Simulation summary

Task: estimate the PET-OMAD-S (machine-learned potential) result for tetragonal TiMoN (space group I-4m2).
Answer: Hill shear modulus 105.7 GPa, aggregate Young's modulus Y (VRH) 273.4 GPa, C11 428.7 GPa, C12 128.5 GPa, C13 165.5 GPa and C33 256.6 GPa

Task: estimate the PET-OMAD-S (machine-learned potential) result for rhombohedral ordered RuGe0.25Si0.75 (space group R3).
Answer: Hill shear modulus 86.12 GPa, aggregate Young's modulus Y (VRH) 224.3 GPa, C11 322.8 GPa, C12 134.4 GPa, C13 113.9 GPa and C33 333.5 GPa